crystal	symmetry	method	remark	bulk over shear modulus	longitudinal sound speed [km/s]	transverse sound speed [km/s]	mean sound speed [km/s]	Debye temperature [K]	minimum lattice thermal conductivity [W/(m K)]
Ca2Cu2Sn	Immm	r2SCAN	metallic, and in good metals electrons carry most of the heat	1.93	4.43	2.45	2.73	291	0.66
MnSb2S4	Pnma	r2SCAN	-	1.56	3.55	2.09	2.31	242	0.53
Y5ZnIn4	P4/mmm	r2SCAN	metallic, and in good metals electrons carry most of the heat	2.07	4.07	2.21	2.46	248	0.54
MgTi2NiIr2Al2	P-4m2	r2SCAN	-	2.09	5.75	3.11	3.47	426	1.1
Mg2PdAu6	C2/m	r2SCAN	metallic, and in good metals electrons carry most of the heat	3.95	3.47	1.51	1.70	197	0.55
AgAu4	I4/m	r2SCAN	metallic, and in good metals electrons carry most of the heat	5.99	3.20	1.18	1.34	154	0.46
Zr5Si2Te	I4/mcm	r2SCAN	metallic, and in good metals electrons carry most of the heat	1.54	6.08	3.59	3.97	435	1.0
MgCuAu14	P4/mmm	r2SCAN	metallic, and in good metals electrons carry most of the heat	7.27	3.18	1.08	1.23	142	0.45
Nb3Mo2Pd	P4/mmm	r2SCAN	metallic, and in good metals electrons carry most of the heat	3.53	5.50	2.49	2.81	327	0.89
Co3InB	Pm-3m	r2SCAN	metallic, and in good metals electrons carry most of the heat	1.88	5.97	3.33	3.71	489	1.4
phe-BeP2N4	-	r2SCAN	-	1.59	11.6	6.77	7.51	1064	3.2
Y2NiGe	P21/m	r2SCAN	metallic, and in good metals electrons carry most of the heat	1.88	4.92	2.75	3.06	326	0.74
Sc4GeTe4	C2/m	r2SCAN+rVV10	-	1.43	4.33	2.60	2.88	287	0.60
Be2(BO3)F	R-3c	r2SCAN	-	2.31	9.62	5.04	5.64	776	2.3
Sc3AgAl2	P4/mmm	r2SCAN	metallic, and in good metals electrons carry most of the heat	2.22	5.61	2.98	3.33	367	0.89
Li4MoO5	P-1	r2SCAN	-	1.53	6.51	3.85	4.27	616	1.9
NiBr2	R-3m	r2SCAN+U+rVV10	-	1.72	3.12	1.79	1.99	206	0.45
Ba2GaBiAs	P21/m	r2SCAN+rVV10	metallic, and in good metals electrons carry most of the heat	1.94	2.63	1.46	1.62	147	0.29
V11CrB8	P2/m	r2SCAN	metallic, and in good metals electrons carry most of the heat	1.23	9.77	6.10	6.72	939	2.7
TiCoIrGa	F-43m	r2SCAN	metallic, and in good metals electrons carry most of the heat	2.39	5.39	2.80	3.13	391	1.1
Y5Cu3	P4/mmm	r2SCAN	metallic, and in good metals electrons carry most of the heat	1.92	4.27	2.37	2.64	272	0.60
CsRbCd2Sb2	P-3m1	r2SCAN+rVV10	-	1.50	3.07	1.82	2.02	179	0.33
ZnVSi2O6	C2/c	r2SCAN+U	-	1.78	6.86	3.88	4.32	575	1.6
LaPN2	C2/c	r2SCAN	-	2.82	5.13	2.52	2.83	324	0.84